Crystal  Space group  System  Functional  Remark  Result
BaSeF₆  No. 166  CB electrons  r2SCAN + spin-orbit coupling  -  S (300 K, doping 1e+18 cm⁻³) -707 uV/K; S (300 K, doping 1e+19 cm⁻³) -509 uV/K; S (300 K, doping 1e+20 cm⁻³) -314 uV/K; S (300 K, doping 1e+21 cm⁻³) -136 uV/K
Ca₂BN₂H  No. 62  hole carriers  r2SCAN + spin-orbit coupling  -  S (300 K, doping 1e+18 cm⁻³) 535 uV/K; S (300 K, doping 1e+19 cm⁻³) 340 uV/K; S (300 K, doping 1e+20 cm⁻³) 170 uV/K; S (300 K, doping 1e+21 cm⁻³) 89 uV/K
Lu₂O₃  No. 167  CB electrons  HSE06 + spin-orbit coupling  -  S (300 K, doping 1e+18 cm⁻³) -375 uV/K; S (300 K, doping 1e+19 cm⁻³) -187 uV/K; S (300 K, doping 1e+20 cm⁻³) -56 uV/K
ZnBaPF  No. 129  hole carriers  HSE06 + spin-orbit coupling  -  S (300 K, doping 1e+18 cm⁻³) 577 uV/K; S (300 K, doping 1e+19 cm⁻³) 381 uV/K; S (300 K, doping 1e+20 cm⁻³) 197 uV/K; S (300 K, doping 1e+21 cm⁻³) 44 uV/K
AuLa₄LiO₈  No. 65  hole carriers  HSE06 + spin-orbit coupling  The holes are so heavy that they may hop rather than move in bands, which the calculation assumes  S (300 K, doping 1e+18 cm⁻³) 740 uV/K; S (300 K, doping 1e+19 cm⁻³) 541 uV/K; S (300 K, doping 1e+20 cm⁻³) 344 uV/K; S (300 K, doping 1e+21 cm⁻³) 155 uV/K
Zr₇Sr₂O₁₆  No. 148  hole carriers  HSE06 + spin-orbit coupling  -  S (300 K, doping 1e+18 cm⁻³) 652 uV/K; S (300 K, doping 1e+19 cm⁻³) 454 uV/K; S (300 K, doping 1e+20 cm⁻³) 257 uV/K; S (300 K, doping 1e+21 cm⁻³) 74 uV/K
Sc₂Ni₂O₇  No. 227  CB electrons  r2SCAN+U + spin-orbit coupling  The undoped crystal's own electrons and holes change the coefficient by 10 μV/K or more up to 10¹⁹ per cm³ at 900 K, and the second set's often at heavier doping and lower temperature too. Those values hang on the gap, and on giving electrons and holes the same relaxation time. HSE06 gives these bands a gap of 1.99 eV  S (300 K, doping 1e+18 cm⁻³) -552 uV/K; S (300 K, doping 1e+19 cm⁻³) -355 uV/K; S (300 K, doping 1e+20 cm⁻³) -169 uV/K; S (300 K, doping 1e+21 cm⁻³) -49 uV/K
RhSi₃P₃  No. 4  CB electrons  r2SCAN + spin-orbit coupling  -  S (300 K, doping 1e+18 cm⁻³) -577 uV/K; S (300 K, doping 1e+19 cm⁻³) -380 uV/K; S (300 K, doping 1e+20 cm⁻³) -195 uV/K; S (300 K, doping 1e+21 cm⁻³) -60 uV/K
Cd(CH₄N₂S)₂(SCN)₂·2H₂O  No. 2  CB electrons  HSE06 + spin-orbit coupling  -  S (300 K, doping 1e+18 cm⁻³) -662 uV/K; S (300 K, doping 1e+19 cm⁻³) -464 uV/K; S (300 K, doping 1e+20 cm⁻³) -268 uV/K; S (300 K, doping 1e+21 cm⁻³) -86 uV/K
Mg2ScSbO6  R3  holes  HSE06 + spin-orbit coupling  -  S (300 K, doping 1e+18 cm⁻³) 786 uV/K; S (300 K, doping 1e+19 cm⁻³) 588 uV/K; S (300 K, doping 1e+20 cm⁻³) 390 uV/K; S (300 K, doping 1e+21 cm⁻³) 198 uV/K
ScSrSi₄N₇  No. 186  CB electrons  r2SCAN + spin-orbit coupling  -  S (300 K, doping 1e+18 cm⁻³) -565 uV/K; S (300 K, doping 1e+19 cm⁻³) -372 uV/K; S (300 K, doping 1e+20 cm⁻³) -216 uV/K; S (300 K, doping 1e+21 cm⁻³) -95 uV/K
BS2F3  C2/c  electrons  r2SCAN + spin-orbit coupling  -  S (300 K, doping 1e+18 cm⁻³) -690 uV/K; S (300 K, doping 1e+19 cm⁻³) -491 uV/K; S (300 K, doping 1e+20 cm⁻³) -294 uV/K; S (300 K, doping 1e+21 cm⁻³) -112 uV/K
orthorhombic CaBr₂  -  hole carriers  HSE06 + spin-orbit coupling  -  S (300 K, doping 1e+18 cm⁻³) 497 uV/K; S (300 K, doping 1e+19 cm⁻³) 302 uV/K; S (300 K, doping 1e+20 cm⁻³) 136 uV/K; S (300 K, doping 1e+21 cm⁻³) 77 uV/K
Y4O4S3  Amm2  holes  r2SCAN + spin-orbit coupling  -  S (300 K, doping 1e+18 cm⁻³) 527 uV/K; S (300 K, doping 1e+19 cm⁻³) 330 uV/K; S (300 K, doping 1e+20 cm⁻³) 151 uV/K; S (300 K, doping 1e+21 cm⁻³) 38 uV/K
FeOCl-type TiNI  -  hole carriers  HSE06 + spin-orbit coupling  -  S (300 K, doping 1e+18 cm⁻³) 380 uV/K; S (300 K, doping 1e+19 cm⁻³) 193 uV/K; S (300 K, doping 1e+20 cm⁻³) 70 uV/K; S (300 K, doping 1e+21 cm⁻³) 54 uV/K
UO3  Pm-3m  holes  HSE06 + spin-orbit coupling  -  S (300 K, doping 1e+18 cm⁻³) 512 uV/K; S (300 K, doping 1e+19 cm⁻³) 316 uV/K; S (300 K, doping 1e+20 cm⁻³) 138 uV/K; S (300 K, doping 1e+21 cm⁻³) 36 uV/K
InSbTe₃  No. 11  CB electrons  r2SCAN + spin-orbit coupling  The undoped crystal's own electrons and holes change the coefficient by 10 μV/K or more up to 10²⁰ per cm³ at 300 K, up to 10²⁰ at 600 K and up to 10²⁰ at 900 K, and the second set's often at heavier doping and lower temperature too. Those values hang on the overlap, and on giving electrons and holes the same relaxation time. r2SCAN can close a real gap. HSE06 gives these bands no gap  S (300 K, doping 1e+18 cm⁻³) 0 uV/K; S (300 K, doping 1e+19 cm⁻³) -5 uV/K; S (300 K, doping 1e+20 cm⁻³) -52 uV/K; S (300 K, doping 1e+21 cm⁻³) -30 uV/K
AlGeP  No. 156  CB electrons  HSE06 + spin-orbit coupling  -  S (300 K, doping 1e+18 cm⁻³) -507 uV/K; S (300 K, doping 1e+19 cm⁻³) -311 uV/K; S (300 K, doping 1e+20 cm⁻³) -135 uV/K; S (300 K, doping 1e+21 cm⁻³) -42 uV/K
Zn₄Cu₂Sr₉O₁₄  No. 12  CB electrons  HSE06 + spin-orbit coupling  -  S (300 K, doping 1e+18 cm⁻³) -442 uV/K; S (300 K, doping 1e+19 cm⁻³) -250 uV/K; S (300 K, doping 1e+20 cm⁻³) -91 uV/K
ZnHfPN  No. 166  hole carriers  HSE06 + spin-orbit coupling  -  S (300 K, doping 1e+18 cm⁻³) 410 uV/K; S (300 K, doping 1e+19 cm⁻³) 228 uV/K; S (300 K, doping 1e+20 cm⁻³) 104 uV/K; S (300 K, doping 1e+21 cm⁻³) 18 uV/K
IOF3  P212121  electrons  HSE06 + spin-orbit coupling  -  S (300 K, doping 1e+18 cm⁻³) -470 uV/K; S (300 K, doping 1e+19 cm⁻³) -275 uV/K; S (300 K, doping 1e+20 cm⁻³) -108 uV/K
B2S2O9  C2  electrons  r2SCAN + spin-orbit coupling  -  S (300 K, doping 1e+18 cm⁻³) -438 uV/K; S (300 K, doping 1e+19 cm⁻³) -245 uV/K; S (300 K, doping 1e+20 cm⁻³) -87 uV/K; S (300 K, doping 1e+21 cm⁻³) -17 uV/K
C12H12CdCl2N2O2  P-1  holes  HSE06 + spin-orbit coupling  -  S (300 K, doping 1e+18 cm⁻³) 665 uV/K; S (300 K, doping 1e+19 cm⁻³) 466 uV/K; S (300 K, doping 1e+20 cm⁻³) 270 uV/K; S (300 K, doping 1e+21 cm⁻³) 88 uV/K
SnZnSr  No. 194  hole carriers  HSE06 + spin-orbit coupling  -  S (300 K, doping 1e+18 cm⁻³) -28 uV/K; S (300 K, doping 1e+19 cm⁻³) -25 uV/K; S (300 K, doping 1e+20 cm⁻³) 13 uV/K
ordered BeTe₀.₇₅Se₀.₂₅  No. 115  hole carriers  r2SCAN + spin-orbit coupling  -  S (300 K, doping 1e+18 cm⁻³) 386 uV/K; S (300 K, doping 1e+19 cm⁻³) 209 uV/K; S (300 K, doping 1e+20 cm⁻³) 98 uV/K; S (300 K, doping 1e+21 cm⁻³) 22 uV/K
AlZn₂CuTe₄  No. 121  hole carriers  r2SCAN + spin-orbit coupling  -  S (300 K, doping 1e+18 cm⁻³) 456 uV/K; S (300 K, doping 1e+19 cm⁻³) 266 uV/K; S (300 K, doping 1e+20 cm⁻³) 108 uV/K; S (300 K, doping 1e+21 cm⁻³) 36 uV/K
antifluorite Rb₂Te  No. 225  CB electrons  r2SCAN + spin-orbit coupling  -  S (300 K, doping 1e+18 cm⁻³) -346 uV/K; S (300 K, doping 1e+19 cm⁻³) -162 uV/K; S (300 K, doping 1e+20 cm⁻³) -45 uV/K
ordered In₀.₇₅Ga₀.₂₅P  No. 215  CB electrons  HSE06 + spin-orbit coupling  -  S (300 K, doping 1e+18 cm⁻³) -204 uV/K; S (300 K, doping 1e+19 cm⁻³) -68 uV/K; S (300 K, doping 1e+20 cm⁻³) -35 uV/K
CuSmBaS₃  No. 63  CB electrons  HSE06 hybrid DFT  -  S (300 K, doping 1e+18 cm⁻³) -423 uV/K; S (300 K, doping 1e+19 cm⁻³) -231 uV/K; S (300 K, doping 1e+20 cm⁻³) -79 uV/K
thiogallate-type Al₂CdSe₄  -  CB electrons  r2SCAN + spin-orbit coupling  -  S (300 K, doping 1e+18 cm⁻³) -302 uV/K; S (300 K, doping 1e+19 cm⁻³) -128 uV/K; S (300 K, doping 1e+20 cm⁻³) -34 uV/K
ordered Mg₀.₂₅Hg₀.₂₅Cd₀.₅S  No. 121  CB electrons  r2SCAN + spin-orbit coupling  -  S (300 K, doping 1e+18 cm⁻³) -281 uV/K; S (300 K, doping 1e+19 cm⁻³) -112 uV/K; S (300 K, doping 1e+20 cm⁻³) -31 uV/K
Bi₂CaO₆  No. 136  hole carriers  r2SCAN + spin-orbit coupling  The undoped crystal's own electrons and holes change the coefficient by 10 μV/K or more up to 10¹⁹ per cm³ at 300 K, up to 10²⁰ at 600 K and up to 10²¹ at 900 K, and the second set's often at heavier doping and lower temperature too. Those values, of which some even have their sign reversed, hang on the gap, and on giving electrons and holes the same relaxation time. r2SCAN usually makes a gap too narrow. HSE06 gives these bands a gap of 0.99 eV  S (300 K, doping 1e+18 cm⁻³) -156 uV/K; S (300 K, doping 1e+19 cm⁻³) 254 uV/K; S (300 K, doping 1e+20 cm⁻³) 212 uV/K; S (300 K, doping 1e+21 cm⁻³) 64 uV/K